r²SCAN gives AgIrF6 [R-3] an Ag 4d orbital occupancy per atom of 9.8, an occupied Ag 4d band centre relative to the VBM of -1.33 eV, an Ir 5d orbital occupancy per atom of 6.1, an occupied Ir 5d band centre relative to the VBM of -4.52 eV, a F 2p orbital occupancy per atom of 5.5 and an occupied F 2p band centre relative to the VBM of -4.64 eV.

r²SCAN gives Na2Tl(CO3)(PO4) [P21/m] a P 3p orbital occupancy per atom of 1.1, an occupied P 3p band centre relative to the VBM of -5.53 eV, an O 2p orbital occupancy per atom of 4.9 and an occupied O 2p band centre relative to the VBM of -3.21 eV.

r2SCAN+rVV10 predicts that Rb2ThSe3 [C2/m] has a Rb 4p orbital occupancy per atom of 6.0, an occupied Rb 4p band centre relative to the VBM of -9.96 eV, a Th 6d orbital occupancy per atom of 2.2, a Th 5f orbital occupancy per atom of 0.6, an occupied Th 5f band centre relative to the VBM of -0.52 eV and a Se 4p orbital occupancy per atom of 4.8.

r2SCAN+U predicts that Co3O2F4 [P21/c] has a Co 3d orbital occupancy per atom of 6.9, an occupied Co 3d band centre relative to the VBM of -3.78 eV, an O 2p orbital occupancy per atom of 5.0, an occupied O 2p band centre relative to the VBM of -2.87 eV, a F 2p orbital occupancy per atom of 5.7 and an occupied F 2p band centre relative to the VBM of -4.37 eV.